DFT results

With r2SCAN+rVV10, we obtain for orthorhombic F3Ra2SbTe2 (Aem2) a formation energy of -2.58 eV atom⁻¹.